Calculated properties

ZnAgAsS₃ [#9] | r²SCAN (remark: signs depend on the cell's orientation) | piezoelectric constant e31: 0.16 C/m2 | piezoelectric constant e32: 0.31 C/m2 | piezoelectric constant e33: 0.40 C/m2 | piezoelectric constant e35: 0.02 C/m2
MgAl2Te2Se2 [C2] | r2SCAN+rVV10 and r2SCAN (remark: signs depend on the cell's orientation) | piezoelectric constant e34: -0.11 C/m2 | piezoelectric constant e36: 0.02 C/m2
ZnSiSb₂ [#122] | r2SCAN+rVV10 and r2SCAN (remark: signs depend on the cell's orientation) | piezoelectric constant e14: -0.03 C/m2 | piezoelectric constant e36: -0.11 C/m2
Nb₂Si₂O₁₂S [#9] | r²SCAN (remark: signs depend on the cell's orientation) | piezoelectric constant e11: 0.29 C/m2 | piezoelectric constant e12: 0.07 C/m2 | piezoelectric constant e13: 0.01 C/m2 | piezoelectric constant e15: -0.02 C/m2 | piezoelectric constant e24: 0.19 C/m2 | piezoelectric constant e26: 0.07 C/m2
monocarboaluminate (Ca₄Al₂(CO₃)(OH)₁₂·5H₂O) | r2SCAN+rVV10 and r2SCAN (remark: signs depend on the cell's orientation) | piezoelectric constant e11: 0.07 C/m2 | piezoelectric constant e12: -0.06 C/m2 | piezoelectric constant e13: -0.05 C/m2 | piezoelectric constant e14: 0.00 C/m2 | piezoelectric constant e15: -0.05 C/m2 | piezoelectric constant e16: -0.01 C/m2
Ba2TeO5 [C2] | r²SCAN (remark: signs depend on the cell's orientation) | piezoelectric constant e14: 0.03 C/m2 | piezoelectric constant e16: 0.27 C/m2 | piezoelectric constant e21: 0.54 C/m2 | piezoelectric constant e22: -0.06 C/m2 | piezoelectric constant e23: 0.46 C/m2 | piezoelectric constant e25: 0.09 C/m2
LaCaNS [#160] | r²SCAN (remark: signs depend on the cell's orientation) | piezoelectric constant e15: -1.01 C/m2 | piezoelectric constant e22: 0.69 C/m2 | piezoelectric constant e31: -0.47 C/m2 | piezoelectric constant e33: -0.23 C/m2
Ba2CoGe2O7 [P-421m] | r2SCAN+U and HSE06 (remark: signs depend on the cell's orientation) | piezoelectric constant e14: 0.15 C/m2 | piezoelectric constant e36: -0.03 C/m2
SrSi₇P₁₀ [#1] | r²SCAN (remark: signs depend on the cell's orientation) | piezoelectric constant e31: 0.11 C/m2 | piezoelectric constant e32: 0.14 C/m2 | piezoelectric constant e33: -0.36 C/m2 | piezoelectric constant e34: -0.12 C/m2 | piezoelectric constant e35: -0.04 C/m2 | piezoelectric constant e36: -0.16 C/m2
Ba₅Si₂N₆ [#19] | r²SCAN (remark: signs depend on the cell's orientation) | piezoelectric constant e14: -0.21 C/m2 | piezoelectric constant e25: -0.53 C/m2 | piezoelectric constant e36: -0.07 C/m2
Ta₂ZnO₆ [#44] | r²SCAN (remark: signs depend on the cell's orientation) | piezoelectric constant e15: 4.91 C/m2 | piezoelectric constant e24: 0.27 C/m2 | piezoelectric constant e31: -0.28 C/m2 | piezoelectric constant e32: -0.43 C/m2 | piezoelectric constant e33: -0.06 C/m2
ZnTe [#181] | r2SCAN+rVV10 and r2SCAN (remark: signs depend on the cell's orientation) | piezoelectric constant e14: 0.50 C/m2
Sn2Se3S [Pm] | r2SCAN+rVV10 and r2SCAN (remark: signs depend on the cell's orientation) | piezoelectric constant e31: 0.00 C/m2 | piezoelectric constant e32: -0.08 C/m2 | piezoelectric constant e33: 0.07 C/m2 | piezoelectric constant e35: -0.02 C/m2
AlFeSm₃S₇ [#173] | r2SCAN and PBEsol+U (remark: signs depend on the cell's orientation) | piezoelectric constant e14: -0.04 C/m2 | piezoelectric constant e15: 0.11 C/m2 | piezoelectric constant e31: 0.06 C/m2 | piezoelectric constant e33: -1.12 C/m2
MgBi₄O₈ [#1] | r²SCAN (remark: signs depend on the cell's orientation) | piezoelectric constant e11: -1.16 C/m2 | piezoelectric constant e12: -0.22 C/m2 | piezoelectric constant e13: -0.35 C/m2 | piezoelectric constant e14: -0.62 C/m2 | piezoelectric constant e15: 0.51 C/m2 | piezoelectric constant e16: -0.06 C/m2
Al₂Cu₂Te₃Se [#5] | r2SCAN+rVV10 and r2SCAN (remark: signs depend on the cell's orientation) | piezoelectric constant e14: -0.02 C/m2 | piezoelectric constant e16: 0.01 C/m2 | piezoelectric constant e21: 0.01 C/m2 | piezoelectric constant e22: 0.01 C/m2 | piezoelectric constant e23: -0.01 C/m2 | piezoelectric constant e25: -0.02 C/m2
Ba₃Pb₂B₃O₉Br [#20] | r²SCAN (remark: signs depend on the cell's orientation) | piezoelectric constant e14: 0.17 C/m2 | piezoelectric constant e25: 0.11 C/m2 | piezoelectric constant e36: -0.14 C/m2
CdMgSe₂ [#26] | r2SCAN+rVV10 and r2SCAN (remark: signs depend on the cell's orientation) | piezoelectric constant e15: 0.16 C/m2 | piezoelectric constant e24: 0.16 C/m2 | piezoelectric constant e31: 0.20 C/m2 | piezoelectric constant e32: 0.19 C/m2 | piezoelectric constant e33: -0.37 C/m2
ZnLi₂GeO₄ [#31] | r²SCAN (remark: signs depend on the cell's orientation) | piezoelectric constant e15: 0.34 C/m2 | piezoelectric constant e24: 0.30 C/m2 | piezoelectric constant e31: 0.45 C/m2 | piezoelectric constant e32: 0.49 C/m2 | piezoelectric constant e33: -0.91 C/m2
ZnFeO₅P [#9] | r2SCAN+U and HSE06 (remark: signs depend on the cell's orientation) | piezoelectric constant e31: -0.52 C/m2 | piezoelectric constant e32: -0.51 C/m2 | piezoelectric constant e33: -1.98 C/m2 | piezoelectric constant e35: 0.98 C/m2
Al₂CuAgTe₄ [#82] | r2SCAN+rVV10 and r2SCAN (remark: signs depend on the cell's orientation) | piezoelectric constant e14: -0.04 C/m2 | piezoelectric constant e15: 0.01 C/m2 | piezoelectric constant e31: 0.00 C/m2 | piezoelectric constant e36: 0.01 C/m2
Y₃Gd₅O₁₂ [#24] | r2SCAN and HSE06 (remark: signs depend on the cell's orientation) | piezoelectric constant e14: 0.00 C/m2 | piezoelectric constant e25: 0.00 C/m2 | piezoelectric constant e36: 0.00 C/m2
Ti₂ZrPb₃O₉ [#8] | r²SCAN (remark: signs depend on the cell's orientation) | piezoelectric constant e31: -3.66 C/m2 | piezoelectric constant e32: -1.40 C/m2 | piezoelectric constant e33: 3.30 C/m2 | piezoelectric constant e35: 6.19 C/m2
HgMg₃Te₄ [#215] | r2SCAN+rVV10 and r2SCAN (remark: signs depend on the cell's orientation) | piezoelectric constant e14: 0.13 C/m2
c-Na₃PSe₄ | r²SCAN (remark: signs depend on the cell's orientation) | piezoelectric constant e14: -0.85 C/m2
ZnSe [P63mc] | r²SCAN (remark: signs depend on the cell's orientation) | piezoelectric constant e15: -0.01 C/m2 | piezoelectric constant e31: -0.02 C/m2 | piezoelectric constant e33: 0.01 C/m2
Cs₂Mo₃O₁₂Te [#173] | r²SCAN (remark: signs depend on the cell's orientation) | piezoelectric constant e14: 0.02 C/m2 | piezoelectric constant e15: 0.61 C/m2 | piezoelectric constant e31: -0.07 C/m2 | piezoelectric constant e33: 0.83 C/m2
VGaO₄ [#82] | r²SCAN (remark: signs depend on the cell's orientation) | piezoelectric constant e14: -0.05 C/m2 | piezoelectric constant e15: -0.15 C/m2 | piezoelectric constant e31: -0.37 C/m2 | piezoelectric constant e36: 0.18 C/m2
TiFeIrAl [F-43m] | r²SCAN (remark: signs depend on the cell's orientation) | piezoelectric constant e14: -0.70 C/m2
BeZnSe₂ [#115] | r²SCAN (remark: signs depend on the cell's orientation) | piezoelectric constant e15: 0.11 C/m2 | piezoelectric constant e31: 0.09 C/m2
Sn2P2S6 [Pc] | r²SCAN (remark: signs depend on the cell's orientation) | piezoelectric constant e31: 0.12 C/m2 | piezoelectric constant e32: 0.25 C/m2 | piezoelectric constant e33: 0.93 C/m2 | piezoelectric constant e35: 0.17 C/m2
ZrSrTeO₆ [#149] | r²SCAN (remark: signs depend on the cell's orientation) | piezoelectric constant e14: 0.03 C/m2 | piezoelectric constant e22: 0.21 C/m2